{"compound": "bismuthinite (Bi2S3)", "space_group": "Pnma", "method": "rev-vdW-DF2", "unit cell volume [Å³]": 540.6, "number of atoms in the cell": 20}
{"compound": "Br2I2LaSr", "space_group": "C2/c", "method": "r2SCAN+rVV10", "unit cell volume [Å³]": 838.6, "number of atoms in the cell": 24}
{"compound": "CdGeTi2O6", "space_group": "R3", "method": "GGA-PBE", "unit cell volume (hexagonal axes, 30 atoms) [Å³]": 376.4}
{"compound": "NaCd2GaSe4", "space_group": "I-4", "method": "r²SCAN", "unit cell volume [Å³]": 445.7, "number of atoms in the cell": 16}
{"compound": "HfMoN2", "space_group": "P-6m2", "method": "MACE-MPA-0 (machine-learned potential)", "unit cell volume [Å³]": 49.72, "number of formula units Z": 1, "volume per atom [Å³]": 12.43}
{"compound": "AlCdInO4", "space_group": "R3m", "method": "GGA-PBEsol", "unit cell volume (hexagonal axes, Z = 3) [Å³]": 257.8, "volume per atom [Å³]": 12.28}
{"compound": "MnNi4Pd", "space_group": "P4mm", "method": "MACE-MPA-0 (machine-learned potential)", "unit cell volume (6 atoms) [Å³]": 72.91, "volume per atom [Å³]": 12.15}
{"compound": "tetragonal O3SrZr", "method": "revPBE", "unit cell volume [Å³]": 288.8, "number of atoms in the cell": 20}
{"compound": "Cd4SSeTe2", "space_group": "Pm", "method": "Stillinger-Weber (force field)", "unit cell volume [Å³]": 239.5, "number of atoms in the cell": 8}
{"compound": "cubic perovskite Cl3CsMg", "space_group": "Pm-3m", "method": "BLYP", "unit cell volume (5 atoms) [Å³]": 142.0}
{"compound": "MgPd6Zr", "space_group": "P4/mmm", "method": "r²SCAN", "unit cell volume (8 atoms) [Å³]": 125.0}
{"compound": "Sc3OsPt2Sn3", "space_group": "P-62m", "method": "r²SCAN", "unit cell volume (9 atoms) [Å³]": 172.4}
{"compound": "As4PbSiZn2", "space_group": "Fmm2", "method": "r²SCAN", "unit cell volume (32 atoms) [Å³]": 763.6, "volume per atom [Å³]": 23.86}
{"compound": "Cl3MgTl", "space_group": "Pm-3m", "method": "SevenNet-0 (machine-learned potential)", "unit cell volume [Å³]": 127.9, "number of formula units Z": 1}
{"compound": "3C-Ag", "method": "PET-MAD-S 1.6 (machine-learned potential)", "unit cell volume (4 atoms) [Å³]": 69.85}
{"compound": "HfS4Ti", "space_group": "P-1", "method": "rVV10", "unit cell volume [Å³]": 127.2, "number of atoms in the cell": 6}
{"compound": "Ga3PBi2", "space_group": "P3m1", "method": "GAM", "unit cell volume (6 atoms) [Å³]": 185.7}
{"compound": "Ni3S4Zn", "space_group": "Cmc21", "method": "r2SCAN+rVV10", "unit cell volume [Å³]": 485.4, "number of atoms in the cell": 32}
{"compound": "Ir2NiSn", "space_group": "P4/mmm", "method": "r²SCAN", "unit cell volume [Å³]": 58.45, "number of formula units Z": 1}
{"compound": "zinc-blende BP", "method": "GGA-PBEsol", "unit cell volume (Z = 4) [Å³]": 92.41}
{"compound": "Sr4Te3", "space_group": "R-3m", "method": "r²SCAN", "unit cell volume (hexagonal axes, Z = 3) [Å³]": 870.9}
{"compound": "Ba3O7Si2", "space_group": "P21/c", "method": "r²SCAN", "unit cell volume [Å³]": 844.8, "number of formula units Z": 4}
{"compound": "CdIn2LaZn", "space_group": "I4mm", "method": "AM05", "unit cell volume (10 atoms) [Å³]": 235.9}
{"compound": "HfNb3C4", "space_group": "Cmmm", "method": "r2SCAN-L", "unit cell volume (Z = 2) [Å³]": 184.8}
{"compound": "CrS", "space_group": "Cccm", "method": "r²SCAN", "unit cell volume (8 atoms) [Å³]": 156.1, "volume per atom [Å³]": 19.51}
{"compound": "CGaTa2 MAX phase", "method": "vdW-DF-C09", "unit cell volume [Å³]": 112.9, "number of formula units Z": 2, "volume per atom [Å³]": 14.12}
{"compound": "BiSSb3Te5", "space_group": "R3m", "method": "MACE-MPA-0+D3(BJ) (machine-learned potential)", "unit cell volume (hexagonal axes, 30 atoms) [Å³]": 915.7}
{"compound": "Ti2MoCu", "space_group": "P4/mmm", "method": "rev-vdW-DF2", "unit cell volume (4 atoms) [Å³]": 60.00, "volume per atom [Å³]": 15.00}
{"compound": "AgF6Sb", "space_group": "P-31c", "method": "r²SCAN", "unit cell volume [Å³]": 254.7, "number of atoms in the cell": 16}
{"compound": "Mo3Sb2", "space_group": "R-3m", "method": "revTPSS", "unit cell volume (hexagonal axes) [Å³]": 573.2, "number of formula units Z": 6, "volume per atom [Å³]": 19.11}
{"compound": "FeV2S6", "space_group": "C2/m", "method": "rVV10", "unit cell volume [Å³]": 315.5, "number of atoms in the cell": 18}
{"compound": "FGdO", "space_group": "C2/m", "method": "r²SCAN", "unit cell volume [Å³]": 453.1, "number of formula units Z": 8}